Calculated properties

Ba$_{3}$ZnPtO$_{6}$ (R$\bar{3}$c), potassium dopant on a barium site (K$_{Ba}$)
functional: r²SCAN with HSE06 band edges
remark: further charges may be stable
0–0 transition energy for electron capture starting from charge state 0: 3.68 eV
relaxation energy for electron capture in charge state 0: 0.60 eV
⟨ħω⟩ (e⁻ capture, initial q = 0): 64 meV
lower bound on the HR factor for electron capture at charge 0: 9.3
classical energy barrier to non-radiative electron capture by the defect in charge state 0: 3.99 eV
emission maximum assuming radiative electron capture by a center of charge 0: 3.09 eV

tetragonal MgSiAs$_{2}$(110) on a tetragonal CuGaSe$_{2}$(110) substrate
functional: r²SCAN+rVV10
work of separation (WoS): 0.65 J/m^2
min. cross-interface atomic distance: 2.24 Å
interface dipole potential step: -0.22 eV

ZrNiGa$_{2}$ (I4mm), (110) facet, terminated by a half layer of Ni$_{2}$Ga$_{4}$, with Zr beneath
functional: r2SCAN meta-GGA
outward displacement of the outermost Ni atoms relative to the slab centre: -0.42 Å
outward displacement of the outermost Ga atoms relative to the slab centre: -0.11 Å

Zr3Al2O (P4132)
functional: DFT-LDA
remark: doubtful: it includes the strain energy of another functional's geometry
formation energy per atom: -1.38 eV atom⁻¹

CaBeO$_{2}$ (P3$_{1}$21)
functional: r²SCAN+U, scaled to measurement
Mn²⁺ luminescence energy from r2SCAN+U: 2.20 eV

Y$_{2}$AuGe$_{3}$ (Fmmm)
functional: r2SCAN meta-GGA
theoretical E$_{g}$^SOC: 0.00 eV

TiZnSn (Cmmm)
functional: r2SCAN meta-GGA
V/N: 17.6 Å3/atom

La2HfO5 (C2/c)
functional: r2SCAN meta-GGA
m*$_{h}$ (∥ [10$\bar{1}$]): 1.4 m0
effective mass of holes in the b direction: 3.4 m0
hole effective mass along a direction 23° from [101]: 10 m0

xenotime-type scandium arsenate
functional: r2SCAN meta-GGA
remark: without LO-TO splitting
highest Γ-point phonon frequency: 912 cm⁻¹

Rb$_{5}$As$_{2}$I$_{2}$ (Cmce)
functional: r²SCAN+rVV10
magnetic moment at the As site: 0.16 μ_B

MnScInS3 (Cmcm)
functional: r2SCAN meta-GGA
average partial charge on manganese by Bader partitioning: 1.12 e
average partial charge on scandium by Bader partitioning: 1.86 e
average partial charge on indium by Bader partitioning: 0.72 e
average partial charge on sulfur by Bader partitioning: -1.23 e

Mn$_{6}$FeIr (P4/mmm)
functional: r2SCAN meta-GGA
average partial charge on manganese by Bader partitioning: 0.32 e
average partial charge on iron by Bader partitioning: -0.31 e
average partial charge on iridium by Bader partitioning: -1.60 e